Computed values

Task: estimate the r2SCAN meta-GGA result for Hf4Te3Se5 (space group Pm, no. 6) (constrained to the Pt4Te3Se5 lattice).
Answer: density of states within about 0.4 eV of the Fermi energy 0.167 states/eV per atom

Task: estimate the r2SCAN meta-GGA result for Te in place of Si at the interface of Ti5Si3(10-11) on Si(001) (1.69×10¹⁴ per cm²) (remark: a lone dopant may differ; an idealized interface; this method failed its lab check).
Answer: n-type Schottky barrier height 0.17 eV and hole Schottky barrier height 0.61 eV

Task: estimate the r2SCAN meta-GGA result for La2Pd3AuP4 (space group P-4m2, no. 115).
Answer: La 5d projected DOS at the Fermi level (states/eV per La atom) 0.24, La 4f projected DOS at the Fermi level (states/eV per La atom) 0.088, Pd 4d projected DOS at the Fermi level (states/eV per Pd atom) 0.22, Au 5d projected DOS at the Fermi level (states/eV per Au atom) 0.10 and P 3p projected DOS at the Fermi level (states/eV per P atom) 0.27

Q: What does r²SCAN+rVV10 give for Ca2Zn2I (space group P63/mmc, no. 194)?
A: The reflectivity (450 nm) is 40 %, the reflectivity (550 nm) is 43 %, the reflectivity (633 nm) is 54 % and the reflectivity (650 nm) is 56 %.

Task: estimate the r2SCAN meta-GGA result for ZrTa3 (space group Cmmm, no. 65).
Answer: spectral extent of optical hyperbolicity 0.00 eV and interband ε2 averaged over 800–2500 nm 39

Task: estimate the r²SCAN+rVV10 result for Sn5GeCl12 (space group C2/m, no. 12).
Answer: 3p-projected electron count per Cl site in the occupied bands 5.4 and centre of gravity of the occupied Cl 3p states with respect to the top of the valence band -2.64 eV

Task: estimate the r²SCAN+rVV10 result for a-Si0.81Mg0.19OxNy (N/(N+O) = 0.69) (remark: a learned potential made the glass).
Answer: harmonic specific heat at 100 K 0.197 J/(g K), harmonic specific heat at 150 K 0.357 J/(g K), harmonic specific heat at 200 K 0.501 J/(g K), harmonic specific heat at 250 K 0.624 J/(g K), harmonic specific heat at 300 K 0.727 J/(g K) and harmonic specific heat at 400 K 0.879 J/(g K)

Q: What does r2SCAN meta-GGA give for BaSrAl4O8 (space group P-31m, no. 162)?
A: The formation energy per atom is -3.33 eV atom⁻¹.

Q: What does r²SCAN+rVV10 give for C5FeO5 (space group C2/c, no. 15) (ε_biax = +2.4% in the (100) plane)?
A: The calculated Eg^dir is 3.908 eV.

Task: estimate the r2SCAN meta-GGA result for Sc2N (space group R-3m).
Answer: 400–700 nm absorption cross section per volume of a sphere in water in the small-particle limit 27 μm²/μm³ and 700–1350 nm absorption cross section per volume of a sphere in water in the small-particle limit 7.9 μm²/μm³

Q: What does r²SCAN+rVV10 shifted to the HSE06 gap give for BiAuF8 (space group P21/m, no. 11)?
A: The calculated optical absorption onset relative to Eg is 0.04 eV, the threshold energy for direct absorption of 10 per micrometer is 2.83 eV, the linear absorption coefficient (direct transitions, 589 nm) is 0.00 per μm and the theoretical maximum power conversion efficiency of a 0.5 μm thick solar cell from direct absorption is 8.6 %.

Task: estimate the DFT (PBEsol) result for AsAuF6 (space group Fm-3m) (on the lattice of SbAuF6) (remark: doubtful).
Answer: hole conductivity effective mass (directional harmonic mean) 2.767 m₀

Q: What does r2SCAN meta-GGA give for Y2RhGe (space group P21/m) (remark: metallic, and in good metals electrons carry most of the heat)?
A: The Pugh's ductility index (B/G) is 2.98, the longitudinal acoustic velocity is 4.43 km/s, the transverse elastic wave velocity vt is 2.13 km/s, the Debye sound velocity vD is 2.40 km/s, the Debye temperature TD is 254 K and the minimum phonon thermal conductivity is 0.61 W/(m·K).

Q: What does r2SCAN meta-GGA give for Cu2SiSe3 (space group Cc, no. 9)?
A: The formation energy per atom is -0.35 eV atom⁻¹.

Task: estimate the HSE06 hybrid DFT result for NiMn2Cl6 (space group C2/m).
Answer: calculated minimum direct band gap 3.78 eV

Q: What does r²SCAN+rVV10 give for Fm-3m LuS(100) on P2/c Lu2WO6(100)?
A: The d_min (film–substrate) is 2.06 Å and the interfacial dipole is -0.92 eV.

Q: What does r2SCAN meta-GGA give for Sr2Au4AlGe3 (space group P-4m2, no. 115)?
A: The calculated bandgap is 0.00 eV.

Q: What does r2SCAN meta-GGA give for NaNpO2(OH)2 (space group P212121, no. 19)?
A: The hole effective density of states (Nv) at 300 K is 1.6e+21 per cm³, the VB1–VB2 splitting in the spin channel of the VBM is 0.00 eV and the ΔE to VB top of opposite spin is 1.47 eV.

Task: estimate the r²SCAN + spin-orbit coupling result for p-type carriers in half-Heusler TaPtGa (remark: The undoped crystal's own electrons and holes change the coefficient by 10 μV/K or more up to 10¹⁸ per cm³ at 900 K, and the second set's often at heavier doping and lower temperature too. Those values hang on the gap, and on giving electrons and holes the same relaxation time. HSE06 gives these bands a gap of 1.49 eV).
Answer: maximum power factor per unit relaxation time (PF/τ) for Seebeck magnitudes ≥ 100 μV/K at 300 K 20 ×10¹⁰ W/(m K² s)

Q: What does r2SCAN meta-GGA give for HfMoSb4 (space group Cm, no. 8)?
A: The total magnetic moment per atom is 0.00 μB/atom.

Task: estimate the r²SCAN+SOC result for Ti3PdAg2 (space group P4/mmm, no. 123).
Answer: density of states within about 0.2 eV of the Fermi energy 0.853 states/eV per atom, maximum atom-resolved spin moment 0.783 μB and largest magnitude of the atomic orbital moment μL 0.012 μB

Q: What does SevenNet-0 (machine-learned potential) give for Cs2RbNbOF5 (space group I4mm)?
A: The wavenumber of the lowest-lying optical phonon at the Brillouin zone centre (negative if imaginary) is 13.02 cm^-1.

Task: estimate the r²SCAN+rVV10 result for Sn3S4(221) (space group Pm-3m, no. 221).
Answer: surface energy 0.11 J m⁻²

Task: estimate the r2SCAN meta-GGA result for Nb2Fe3Pt (space group P63/mmc, no. 194).
Answer: mean Bader effective charge QB of Nb 0.97 e, mean Bader effective charge QB of Fe -0.09 e and mean Bader effective charge QB of Pt -1.68 e